compound & symmetry & functional & result \\
\hline
trigonal Bi$_2$Br$_3$Cl$_3$ & #143 & HSE06+D3 & unit cell volume 227.3 Å³; number of formula units Z 1 \\
sinoite (disilicon dinitride oxide) & - & PET-OMat-S (machine-learned potential) & cell volume V 243.2 Å³; number of atoms in the cell 20 \\
rhombohedral CaHNSr & #160 & r2SCAN-L & unit cell volume (hexagonal axes) 212.1 Å³; number of atoms in the cell 12; volume per atom 17.67 Å³ \\
monoclinic ordered NiSi$_{0.25}$Ge$_{0.75}$ & #6 & DFT-PBEsol & cell volume (8 atoms) 102.2 Å³ \\
trigonal AlB$_3$N$_2$P$_2$ & #156 & rev-vdW-DF2 & unit cell volume 110.7 Å³; number of atoms in the cell 8; volume per atom 13.83 Å³ \\
CuHg2InTe4 & Cm & DFT (r2SCAN) & unit-cell volume (Z = 2) 524.9 Å³ \\
triclinic Cu$_6$F$_{11}$O & #1 & DFT (r2SCAN) & volume of the unit cell (Z = 1) 200.5 Å³ \\
hexagonal Si$_3$Ti$_3$W$_2$ & #193 & DFT-PBE & conventional cell volume (Z = 2) 245.0 Å³ \\